Ca5Sn3S11 (calcium tin sulfide) in No. 2 by HSE06 -> theoretical band gap Eg 3.05 eV